Simulation summary

At the r2SCAN+D3(BJ) level, monoclinic In6TeS2Se3 (Cm, monoclinic) shows a cell volume V of 713.4 Å³ and a number of atoms in the cell of 24.
At the PET-OMat-S (machine-learned potential) level, Co2Cu2InAl (P-6m2) shows a cell volume V of 80.81 Å³, a number of formula units Z of 1 and a volume per atom of 13.47 Å³.
At the r²SCAN level, monoclinic GaSb3P3As (Pm, monoclinic) (remark: doubtful: it relaxed to a cell whose proportions differ from the given one's by over 8%) shows a cell volume V of 193.9 Å³ and a number of formula units Z of 1.
According to r2SCAN+rVV10, tetragonal Hg4Te3Se (P-4m2, tetragonal) has a cell volume V of 266.1 Å³ and a number of formula units Z of 1.
At the GGA-PBEsol level, tetragonal Ta2NbC3 (I4/mmm, tetragonal) shows a cell volume V (Z = 2) of 131.6 Å³ and a volume per atom of 10.97 Å³.
According to r2SCAN+rVV10, trigonal Rb2RaO2 (P-3m1, trigonal) has a cell volume V (Z = 1) of 124.4 Å³ and a volume per atom of 24.87 Å³.
At the MACE-MPA-0+D3(BJ) (machine-learned potential) level, orthorhombic KLaSn2O6 (Imm2, orthorhombic) shows a cell volume V of 268.5 Å³ and a number of formula units Z of 2.
According to PET-OMAD-S (machine-learned potential), In2S3 (C2/m) has a cell volume V (20 atoms) of 454.5 Å³ and a volume per atom of 22.72 Å³.